Computed values

Compound; Space group; Method; Mean electron effective mass [m_e]
RbKNbBr6; P-31c; r²SCAN+rVV10; 8.30